DFT results

Within GGA-PBEsol, Zn2Sn2SSeTe2 (R3m) is found to have a volume of the conventional unit cell (hexagonal axes, 24 atoms) of 566.6 Å³ and a volume per atom of 23.61 Å³.

Au8In3Bi (P-6m2) was studied in GGA-PBE, where its unit-cell volume (12 atoms) equals 247.3 Å³.

Gd3Si2P4 (C2/c) was studied in PBE+U, where its unit cell volume equals 776.5 Å³ and its number of formula units Z equals 4.

Within r2SCAN+rVV10, SnGe2Sb2S6 (R3m) is found to have a unit cell volume (hexagonal axes, Z = 3) of 775.0 Å³.

CdCaF4 (Cmmm) was studied in PBE+U, where its unit cell volume equals 195.4 Å³ and its number of atoms in the cell equals 12.

Within GGA-PBEsol, NaScRu2O6 (I-42m) is found to have a conventional cell volume (20 atoms) of 217.5 Å³.

RaO (P63/mmc) was studied in r²SCAN, where its volume of the unit cell (Z = 2) equals 90.67 Å³.

Within r²SCAN, SrCu2ZnO4 (P4/mmm) is found to have a unit cell volume (8 atoms) of 107.5 Å³ and a volume per atom of 13.44 Å³.

Hg2GeSe4 (Fmm2) was studied in DFT-LDA, where its unit cell volume (Z = 4) equals 745.5 Å³.

Within PET-OMAD-S+D3(BJ) (machine-learned potential), Rh2P2SeS (P21) is found to have a unit cell volume (12 atoms) of 179.8 Å³ and a volume per atom of 14.99 Å³.

AuTaO3 (R-3c) was studied in r²SCAN, where its cell volume (hexagonal axes, 30 atoms) equals 365.5 Å³.

β-molybdenum disilicide was studied in AM05, where its volume of the conventional unit cell (9 atoms) equals 118.2 Å³.

Within GGA-PBEsol, W2NbMo (P-1) is found to have a unit-cell volume (Z = 2) of 127.7 Å³.

CaScS2 (R-3m) was studied in PET-OMAD-S (machine-learned potential), where its unit cell volume (hexagonal axes, Z = 3) equals 230.0 Å³.

NaFeTiO4 (Pmc21) was studied in r2SCAN+U, where its volume of the unit cell (28 atoms) equals 292.6 Å³.

LaAuS2 (Pmma) was studied in GGA-PBEsol, where its unit cell volume (8 atoms) equals 194.1 Å³.